DFT results

r2SCAN+D3(BJ) predicts that Zr<sub>4</sub>N<sub>4</sub>AtI<sub>3</sub> [Pmm2] has a unit-cell volume of 294.7 Å³ and a number of formula units Z of 1.

r²SCAN gives MoFe<sub>17</sub>NiAs<sub>10</sub> [P2] a unit-cell volume (29 atoms) of 411.2 Å³.

r²SCAN gives Ba2PbHgO6 [C2/m] a unit-cell volume of 311.8 Å³ and a number of formula units Z of 2.

vdW-DF2 predicts that CuC<sub>4</sub>N<sub>2</sub>H<sub>4</sub>Cl<sub>2</sub> [C2/m] has a unit-cell volume of 321.4 Å³, a number of formula units Z of 2 and a volume per atom of 12.36 Å³.

GGA-PBEsol gives PdCu<sub>2</sub>Si [I4/mmm] a unit-cell volume of 99.06 Å³ and a number of formula units Z of 2.

SevenNet-0 (machine-learned potential) predicts that zirconium orthogermanate [Cmmm] has a unit-cell volume (12 atoms) of 138.0 Å³ and a volume per atom of 11.50 Å³.

HSE gives AgCu<sub>5</sub> [Cmmm] a unit-cell volume (Z = 2) of 155.8 Å³.

MACE-MPA-0 (machine-learned potential) gives ZrGe<sub>2</sub>O<sub>6</sub> [C222] a unit-cell volume (Z = 2) of 358.2 Å³.

r²SCAN gives CoNi<sub>3</sub> [P6<sub>3</sub>/mmc] a unit-cell volume (Z = 2) of 84.72 Å³.

r²SCAN predicts that V5Mo4Pd [P4/mmm] has a unit-cell volume of 143.7 Å³ and a number of formula units Z of 1.

rVV10 predicts that Nb<sub>2</sub>SnSe<sub>6</sub> [C2/m] has a unit-cell volume (Z = 2) of 446.0 Å³.

GGA-PBE predicts that antifluorite dilithium selenide has a unit-cell volume (Z = 4) of 217.0 Å³.